At the Slack's formula on r²SCAN+rVV10's elastic constants level, Cu2MgSnTe4 (I-42m) shows a phonon thermal conductivity at T = 300 K (Slack model) of 1.6 W m⁻¹ K⁻¹.